Calculated properties

compound & symmetry & theory & result \\
\hline
YIrPtSi2 & P4/nmm & r2SCAN & nearest neighbours (Pt–Si) 2.41 Å; nearest neighbours (Ir–Si) 2.42 Å; nearest neighbours (Y–Pt) 3.14 Å \\
Y5Rh2Ag & I4/mcm & r2SCAN & nearest neighbours (Y–Rh) 2.85 Å; nearest neighbours (Y–Ag) 3.26 Å \\
Cu3ZnNi4O12 & Im-3 & r²SCAN+U & nearest neighbours (Cu–O) 1.84 Å; nearest neighbours (Ni–O) 1.91 Å; nearest neighbours (Zn–O) 2.51 Å \\
GaRhO4 & P2_1/c & r2SCAN & nearest neighbours (Rh–O) 1.93 Å; nearest neighbours (Ga–O) 1.94 Å \\
AlSiPo & R-3m & r²SCAN+rVV10 & nearest neighbours (Al–Si) 2.43 Å; nearest neighbours (Al–Po) 2.73 Å \\
AmSi2O2N2 & P1 & r2SCAN & nearest neighbours (Si–O) 1.61 Å; nearest neighbours (Si–N) 1.72 Å; nearest neighbours (Am–O) 2.47 Å \\
CuNi6S8 & R-3 & r2SCAN & nearest neighbours (Cu–S) 2.17 Å; nearest neighbours (Ni–S) 2.23 Å \\
K2SrNi(NO2)6 & Fm-3 & r²SCAN+U & nearest neighbours (N–O) 1.25 Å; nearest neighbours (Ni–N) 2.08 Å; nearest neighbours (Sr–O) 2.72 Å; nearest neighbours (K–O) 3.05 Å \\
Y4ScAl2 & R-3m & r2SCAN & nearest neighbours (Y–Al) 3.00 Å; nearest neighbours (Y–Sc) 3.25 Å \\
Ra2Lu(BO3)2Cl & P21/m & r2SCAN & nearest neighbours (B–O) 1.36 Å; nearest neighbours (Lu–O) 2.21 Å; nearest neighbours (Ra–O) 2.72 Å; nearest neighbours (Ra–Cl) 3.19 Å \\
BaIn2O4 & Fd-3m & r2SCAN & nearest neighbours (In–O) 2.22 Å; nearest neighbours (Ba–O) 2.45 Å \\
ZrF4·3H2O & P21/c & r²SCAN+rVV10 & nearest neighbours (O–H) 0.97 Å; nearest neighbours (H–F) 1.58 Å; nearest neighbours (Zr–F) 2.04 Å \\
ABW-type RbAlSiO4 & - & r2SCAN & nearest neighbours (Si–O) 1.61 Å; nearest neighbours (Al–O) 1.73 Å; nearest neighbours (Rb–O) 2.90 Å \\
KYTeS & R3m & r²SCAN+rVV10 & nearest neighbours (Y–S) 2.80 Å; nearest neighbours (Y–Te) 3.06 Å; nearest neighbours (K–S) 3.23 Å \\
Ti3CuAl2C & Fd-3m & r2SCAN & nearest neighbours (Ti–C) 2.14 Å; nearest neighbours (Cu–Al) 2.49 Å \\
NaMnPuCl6 & P-31c & r²SCAN+U & nearest neighbours (Mn–Cl) 2.55 Å; nearest neighbours (Pu–Cl) 2.74 Å; nearest neighbours (Na–Cl) 2.86 Å \\
Au2Zn7 & P-3m1 & r2SCAN & nearest neighbours (Zn–Zn) 2.63 Å; nearest neighbours (Au–Zn) 2.67 Å \\
K2NaGdF6 & Fm-3m & r2SCAN & nearest neighbours (Gd–F) 2.19 Å; nearest neighbours (Na–F) 2.21 Å; nearest neighbours (K–F) 3.12 Å \\
Cs2Rb3NaCl6 & C2/m & r²SCAN+rVV10 & nearest neighbours (Na–Cl) 2.96 Å; nearest neighbours (Rb–Cl) 3.18 Å; nearest neighbours (Cs–Cl) 3.37 Å \\
Ba6Mo3O14 & P3 & r²SCAN+U & nearest neighbours (Mo–O) 1.77 Å; nearest neighbours (Ba–O) 2.58 Å \\
C18H14Cl2OTi & P-1 & r²SCAN+rVV10 & nearest neighbours (H–C) 1.08 Å; nearest neighbours (C–O) 1.35 Å; nearest neighbours (C–C) 1.39 Å; nearest neighbours (Ti–O) 1.81 Å; nearest neighbours (Ti–Cl) 2.25 Å \\
CsCuPuCl6 & C2 & r²SCAN+rVV10 & nearest neighbours (Cu–Cl) 2.32 Å; nearest neighbours (Pu–Cl) 2.62 Å; nearest neighbours (Cs–Cl) 3.35 Å \\
Nd4PmTm3Se8 & R-3m & r²SCAN+rVV10 & nearest neighbours (Tm–Se) 2.83 Å; nearest neighbours (Pm–Se) 2.90 Å; nearest neighbours (Nd–Se) 2.93 Å \\
LiTaRuSi & F-43m & r2SCAN & nearest neighbours (Li–Ta) 2.60 Å; nearest neighbours (Ru–Si) 2.60 Å; nearest neighbours (Ta–Ru) 2.60 Å \\